Calculated properties

1. BiNiTeO6 (P-31c): r2SCAN+U (remark: In frozen waves, with the same functional and other k-points, the mode nearest to the one at 249i cm⁻¹ lies at 207i, so that frequency is doubtful; In frozen waves, with the same functional and other k-points, the mode nearest to the one at 53 cm⁻¹ lies at 64, so that frequency is doubtful) percent change in lattice parameter a per 1% change in volume 0.19, % change in c per 1% change in cell volume 0.62
2. Ag1 B1 Hg2 Se4 (I-4): r2SCAN+rVV10 percent change in lattice parameter a per 1% change in volume 0.33, % change in c per 1% change in cell volume 0.34
3. Pr2 Tl1 (Pmmn): DFT-r2SCAN percent change in lattice parameter a per 1% change in volume 0.34, axial strain εb (%) at a volume strain of 1% 0.41, % change in c per 1% change in cell volume 0.25
4. As1 Ca4 O1 Sb1 (I4mm): DFT-r2SCAN percent change in lattice parameter a per 1% change in volume 0.29, % change in c per 1% change in cell volume 0.42
5. V2O(PO4) (I41/amd): r2SCAN+U (remark: In frozen waves, with the same functional and other k-points, the mode nearest to the one at 139i cm⁻¹ lies at 50i, so that frequency is doubtful; In frozen waves, with the same functional and other k-points, the mode nearest to the one at 231 cm⁻¹ lies at 216, so that frequency is doubtful) percent change in lattice parameter a per 1% change in volume 0.24, % change in c per 1% change in cell volume 0.51
6. Mg1 O3 Sn2 (Pnma): DFT-r2SCAN percent change in lattice parameter a per 1% change in volume 0.67, axial strain εb (%) at a volume strain of 1% -0.01, % change in c per 1% change in cell volume 0.34
7. C49 TiSi2 (Cmcm): DFT-r2SCAN percent change in lattice parameter a per 1% change in volume 0.26, axial strain εb (%) at a volume strain of 1% 0.53, % change in c per 1% change in cell volume 0.21
8. NiAs-type PtSn: DFT-r2SCAN percent change in lattice parameter a per 1% change in volume 0.38, % change in c per 1% change in cell volume 0.25
9. B2 Rh2 Sr1 (Fddd): DFT-r2SCAN percent change in lattice parameter a per 1% change in volume 0.39, axial strain εb (%) at a volume strain of 1% 0.28, % change in c per 1% change in cell volume 0.33
10. CaNiGe2 (Cmcm): DFT-r2SCAN percent change in lattice parameter a per 1% change in volume 0.49, axial strain εb (%) at a volume strain of 1% 0.19, % change in c per 1% change in cell volume 0.33
11. B2 Cu2 S3 Se1 (C2): DFT-r2SCAN percent change in lattice parameter a per 1% change in volume 0.33, axial strain εb (%) at a volume strain of 1% 0.35, % change in c per 1% change in cell volume 0.32
12. Al3 As2 Cu1 Se2 (P-4m2): DFT-r2SCAN percent change in lattice parameter a per 1% change in volume 0.32, % change in c per 1% change in cell volume 0.35
13. F7 H1 K3 Nb1 O1 (C2/c): DFT-r2SCAN percent change in lattice parameter a per 1% change in volume 0.20, axial strain εb (%) at a volume strain of 1% 0.44, % change in c per 1% change in cell volume 0.36
14. Co3 Ge1 Si2 (P6/mmm): DFT-r2SCAN percent change in lattice parameter a per 1% change in volume 0.33, % change in c per 1% change in cell volume 0.33
15. Ag2 F6 Pt1 (P4_2/mnm): DFT-r2SCAN percent change in lattice parameter a per 1% change in volume 0.55, % change in c per 1% change in cell volume -0.11
16. BaAl(BO3)F2 (BABF) (P-62c): DFT-r2SCAN percent change in lattice parameter a per 1% change in volume 0.20, % change in c per 1% change in cell volume 0.59
17. Ba2 N1 P1 Zn1 (P2_1/m): r2SCAN+rVV10 percent change in lattice parameter a per 1% change in volume 0.37, axial strain εb (%) at a volume strain of 1% 0.26, % change in c per 1% change in cell volume 0.42
18. benitoite-type BaSi4O9: DFT-r2SCAN percent change in lattice parameter a per 1% change in volume 0.38, % change in c per 1% change in cell volume 0.24
19. O3 Pd1 Sr2 (Immm): DFT-r2SCAN percent change in lattice parameter a per 1% change in volume 0.54, axial strain εb (%) at a volume strain of 1% 0.22, % change in c per 1% change in cell volume 0.24
20. L10 manganese aluminum: DFT-r2SCAN percent change in lattice parameter a per 1% change in volume 0.24, % change in c per 1% change in cell volume 0.52
21. As1 Cu1 Ga2 Se2 (I-4m2): DFT-r2SCAN percent change in lattice parameter a per 1% change in volume 0.34, % change in c per 1% change in cell volume 0.33
22. Co2 In1 Nb2 Sb1 (I-42d): DFT-r2SCAN percent change in lattice parameter a per 1% change in volume 0.33, % change in c per 1% change in cell volume 0.33
23. tetragonal molybdenum dioxide: r2SCAN+U percent change in lattice parameter a per 1% change in volume 0.40, % change in c per 1% change in cell volume 0.21
24. Al8 Cu4 Yb1 (I4/mmm): DFT-r2SCAN percent change in lattice parameter a per 1% change in volume 0.33, % change in c per 1% change in cell volume 0.34
25. Ba2 Se4 Si1 (P2_1/m): r2SCAN+rVV10 percent change in lattice parameter a per 1% change in volume 0.49, axial strain εb (%) at a volume strain of 1% 0.31, % change in c per 1% change in cell volume 0.14
26. Os2 Si2 Y1 (I4/mmm): DFT-r2SCAN percent change in lattice parameter a per 1% change in volume 0.31, % change in c per 1% change in cell volume 0.37
27. Ga2 Mn3 Si1 Tb3 (P-62m): DFT-r2SCAN percent change in lattice parameter a per 1% change in volume 0.36, % change in c per 1% change in cell volume 0.29
28. La1 Ni2 P2 (I4/mmm): DFT-r2SCAN percent change in lattice parameter a per 1% change in volume 0.09, % change in c per 1% change in cell volume 0.82
29. Cu2 Hg1 S1 Se3 Si1 (Cm): DFT-r2SCAN percent change in lattice parameter a per 1% change in volume 0.33, axial strain εb (%) at a volume strain of 1% 0.29, % change in c per 1% change in cell volume 0.35
30. Cr1 Cu2 O4 Sc1 (P-3m1): r2SCAN+U percent change in lattice parameter a per 1% change in volume 0.44, % change in c per 1% change in cell volume 0.12
31. Pb2ZrTiO6 (PZT 50/50) (P4mm): DFT-r2SCAN percent change in lattice parameter a per 1% change in volume 0.09, % change in c per 1% change in cell volume 0.82
32. ZrMo2O8 (zirconium molybdate) (P-3m1): r2SCAN+rVV10 percent change in lattice parameter a per 1% change in volume -0.13, % change in c per 1% change in cell volume 1.25